scotlandite (lead(II) sulfite) was studied in MACE-MPA-0 (machine-learned potential), where its unit cell volume equals 157.5 Å³ and its number of atoms in the cell equals 10. tetragonal LiAg3 (I4/mmm, #139) was studied in DFT-PBEsol, where its volume of the unit cell equals 127.8 Å³, its number of atoms in the cell equals 8 and its volume per atom equals 15.98 Å³. Mo2RuNi (I4/mmm) was studied in optPBE-vdW, where its volume of the unit cell equals 112.9 Å³ and its number of atoms in the cell equals 8. Within DFT-PBEsol, rhombohedral Ti2V3Fe (R-3m, #166) is found to have a cell volume (hexagonal axes, Z = 3) of 246.6 Å³ and a volume per atom of 13.70 Å³. orthorhombic ordered Sr0.5Ca0.5NiAl3 (Amm2, #38) was studied in PET-OMat-S (machine-learned potential), where its cell volume V (20 atoms) equals 385.1 Å³. Within DFT-r2SCAN, TiOsS (F-43m) is found to have a unit cell volume of 191.5 Å³ and a number of atoms in the cell of 12. Within DFT-r2SCAN, orthorhombic Ti3Mo3Re (Pnma, #62) is found to have a volume of the conventional unit cell (Z = 4) of 433.4 Å³ and a volume per atom of 15.48 Å³. orthorhombic K2PdH3Cl (Amm2, #38) was studied in DFT-HSE06, where its cell volume equals 280.6 Å³ and its number of formula units Z equals 2. orthorhombic Ti2MoGe6 (C222, #21) was studied in PET-OMAD-S (machine-learned potential), where its unit cell volume equals 273.8 Å³ and its number of formula units Z equals 2. tetragonal ZrSi2N4 (I-42d, #122) was studied in SevenNet-0 (machine-learned potential), where its conventional cell volume equals 302.8 Å³ and its number of formula units Z equals 4. Within DFT-r2SCAN, orthorhombic TlAgTe (Pnma, #62) is found to have a unit-cell volume (Z = 4) of 341.9 Å³. Within DFT-r2SCAN, BaBiCuF7 (P-1) is found to have a conventional cell volume of 289.8 Å³ and a number of formula units Z of 2.